DFT results

At the PBEsol level, HfCaSb₂ [R3m] shows a lowest zone-center optical phonon frequency (negative if imaginary) of 108.4 cm-1.
At the PBEsol level, Al₂InN₃ [P3m1] (+0.75% isotropic strain within the (10-10) plane) shows a lowest zone-center optical phonon frequency (negative if imaginary) of 60.24 cm-1.